First-principles data

Within r²SCAN, the 155Gd Mössbauer spectrum of Au2GdLi (space group No. 194) is found to have a δ(Gd) relative to the SmPd3 source of 0.31 mm/s, a signed quadrupole coupling constant (QCC) of Gd of -4.20 mm/s, a zz component of the Gd electric-field-gradient tensor in its principal axis system of -9.54 ×10²¹ V/m² and a ηQ(Gd) of 0.03.